AsF (P21) by r2SCAN+rVV10 -> volume of the conventional unit cell (12 atoms) 228.6 Å³